Computed values

When B2 CaHg is calculated with r2SCAN, the (1/ρ)(dρ/dT) at 300 K is 0.34 % per K, the resistivity ρ at T = 77 K is 2.4 μΩ-cm, the electrical resistivity ρ at 300 K of a 8 nm wire oriented along the most favourable of the three axes is 16 μΩ-cm, the current-weighted electron mean free path at 300 K is 10 nm, the Drude scattering time τ at 300 K is 10 fs and the electronic contribution to the thermal conductivity at 300 K (Wiedemann–Franz law) is 68 W/m-K.

When Sn6 Sr1 Y1 (P4/mmm) is calculated with PBEsol + spin-orbit coupling, the (1/ρ)(dρ/dT) at 300 K is 0.34 % per K, the resistivity ρ at T = 77 K is 5.6 μΩ-cm, the electrical resistivity ρ at 300 K of a 8 nm wire oriented along the most favourable of the three axes is 41 μΩ-cm, the current-weighted electron mean free path at 300 K is 5.4 nm, the Drude scattering time τ at 300 K is 5.6 fs and the electronic contribution to the thermal conductivity at 300 K (Wiedemann–Franz law) is 29 W/m-K.